DFT-r2SCAN run on orthorhombic ZnSiN2 (Pna21), Au substituting for Si, 1 in 8 finished: substitution energy = 9.84 eV
DFT-r2SCAN run on chalcopyrite MgGeP2, Nb_Ge, site fraction 1/8 finished: substitution energy = 0.13 eV
PBEsol+D3 run on Sb4STe5 (Pm, #6), Br_Te (site 2 of 5), site fraction 1/20 (remark: doubtful: it includes the strain energy of another functional's geometry) finished: substitution energy = -0.65 eV
DFT-HSE06 run on M'-type YTaO4, Fe_Ta, site fraction 1/4 finished: substitution energy = 8.43 eV
DFT-HSE06 run on Au2Zn3Sn2 (P6_3/mmc, #194), Ga_Sn, site fraction 1/12 finished: substitution energy = -0.22 eV
DFT-PBEsol run on TaSnS2Se2 (P-3m1, #164), Sb_S, site fraction 1/8 (remark: doubtful: it includes the strain energy of another functional's geometry) finished: substitution energy = 1.98 eV
optPBE-vdW run on TaN (P-62m, #189), Ga_Ta (6-fold site), site fraction 1/18 (remark: doubtful: it includes the strain energy of another functional's geometry) finished: substitution energy = 4.19 eV
PET-MAD-S 1.6+D3(BJ) (machine-learned potential) run on Cd3Hg2Te5 (Cm, #8), As_Te (next to 4 Cd), site fraction 1/15 finished: substitution energy = 1.25 eV
AM05 run on Ca5Ge3 (I4/mcm, #140), Si_Ge (8-fold site), site fraction 1/12 (remark: doubtful: it includes the strain energy of another functional's geometry) finished: substitution energy = 0.51 eV
OFR2 run on Ge5Si (P31m, #157), Al_Si, site fraction 1/6 (remark: doubtful: it includes the strain energy of another functional's geometry) finished: substitution energy = 0.05 eV
MACE-MPA-0 (machine-learned potential) run on Ag2Cu3Al8 (Cmmm, #65), Zn_Ag, site fraction 1/4 finished: substitution energy = 0.12 eV
DFT (LDA) run on Ba2HfSe4 (P2_1/m, #11), Ta_Hf, site fraction 1/4 (remark: doubtful: it includes the strain energy of another functional's geometry) finished: substitution energy = 2.34 eV